Within r2SCAN+rVV10, Ag1 Rh7 in Fm-3m, No. 225 is found to have a cell volume V (32 atoms) of 446.3 Å³.
In1 Rh4 Sc2 Zn1 in C2/m, No. 12 was studied in PET-OMat-S (machine-learned potential), where its volume of the conventional unit cell (16 atoms) equals 256.2 Å³.
Within TM, K3Sc3TeSe5 in Cm is found to have a unit cell volume (24 atoms) of 639.2 Å³.
Ag7 S6 Ta1 in Pc, No. 7 was studied in r2SCAN meta-GGA, where its conventional cell volume (Z = 2) equals 598.9 Å³.
P1 W9 in P4/nmm, No. 129 was studied in DFT (PBE), where its conventional cell volume equals 315.0 Å³, its number of atoms in the cell equals 20 and its volume per atom equals 15.75 Å³.
Cd1 Se3 Sn1 Zn1 in P3m1, No. 156 was studied in r2SCAN meta-GGA, where its unit cell volume equals 136.9 Å³ and its number of formula units Z equals 1.
Within mBEEF, TaSnSi2CGe3 in Cm is found to have a volume of the unit cell of 330.1 Å³, a number of formula units Z of 2 and a volume per atom of 20.63 Å³.
H6 Mg1 Na1 Rh1 in F-43m, No. 216 was studied in r2SCAN meta-GGA, where its conventional cell volume equals 313.9 Å³ and its number of atoms in the cell equals 36.
Within RPBE, Ba1 O3 Ta1 in Pm-3m, No. 221 is found to have a cell volume (5 atoms) of 71.90 Å³.
ordered Mg0.5Zn0.5TiO3 in R3, No. 146 was studied in PET-OMat-S (machine-learned potential), where its conventional cell volume (hexagonal axes, 30 atoms) equals 318.9 Å³.
TiS3 in Cmcm was studied in DFT-LDA, where its conventional cell volume equals 279.1 Å³, its number of atoms in the cell equals 16 and its volume per atom equals 17.45 Å³.
Within r2SCAN meta-GGA, Ti1 Zr2 in P-62m, No. 189 is found to have a unit cell volume of 129.3 Å³, a number of formula units Z of 2 and a volume per atom of 21.55 Å³.
C1 Co1 Pd1 Y2 in P4/mmm, No. 123 was studied in HSE06 hybrid DFT, where its unit-cell volume (5 atoms) equals 87.65 Å³.
Ga2 Ge1 Te1 in I-42d, No. 122 was studied in HSE06 hybrid DFT, where its volume of the conventional unit cell equals 428.3 Å³ and its number of atoms in the cell equals 16.
Within r2SCAN meta-GGA, C1 Fe2 La2 Si2 in C2/m, No. 12 is found to have a volume of the unit cell of 248.7 Å³ and a number of atoms in the cell of 14.
Al1 Sb1 Te3 in P-1, No. 2 was studied in DFT (PBEsol), where its unit cell volume (10 atoms) equals 347.9 Å³.
Within HSE12, Ag1 Cu1 Mo3 Ti3 in R3, No. 146 is found to have a volume of the unit cell (hexagonal axes) of 369.9 Å³, a number of formula units Z of 3 and a volume per atom of 15.41 Å³.
Hf1 In1 Zn1 in P4/nmm, No. 129 was studied in r2SCAN meta-GGA, where its cell volume V equals 125.2 Å³ and its number of atoms in the cell equals 6.
Within DFT (PBEsol), Fe1 Mn2 Ni1 in P4/mmm, No. 123 is found to have a unit cell volume of 44.92 Å³ and a number of formula units Z of 1.
Within SCAN0, N4 Ta2 Zn1 in Fd-3m, No. 227 is found to have a cell volume of 655.9 Å³ and a number of formula units Z of 8.
In1 Lu1 Rh2 in Fm-3m, No. 225 was studied in r2SCAN meta-GGA, where its volume of the conventional unit cell equals 277.0 Å³, its number of atoms in the cell equals 16 and its volume per atom equals 17.31 Å³.
Bi1 Cd1 I1 O2 in P4/nmm, No. 129 was studied in r2SCAN+rVV10, where its cell volume (10 atoms) equals 211.2 Å³ and its volume per atom equals 21.12 Å³.
Within DFT (PBEsol), Cd1 Pb1 Sn2 Te4 in Cmmm, No. 65 is found to have a cell volume of 484.9 Å³, a number of formula units Z of 2 and a volume per atom of 30.31 Å³.
double perovskite La2MgSnO6 was studied in HSE06 hybrid DFT, where its cell volume equals 258.8 Å³ and its number of atoms in the cell equals 20.